Calculations on tetragonal RaYCuFeO5 (P4mm, tetragonal) with r2SCAN+U yield an average volume per atom of 13.3 Å^3/atom.
Calculations on monoclinic Ca2LaCu4Ga2 (C2/m, monoclinic) with r2SCAN yield a Ca 3d PDOS at EF (states/eV/Ca atom) of 0.42, a La 5d PDOS at EF (states/eV/La atom) of 1.22, a La 4f PDOS at EF (states/eV/La atom) of 0.081, a Cu 3d PDOS at EF (states/eV/Cu atom) of 0.10, a Ga 4s PDOS at EF (states/eV/Ga atom) of 0.031 and a Ga 4p PDOS at EF (states/eV/Ga atom) of 0.64.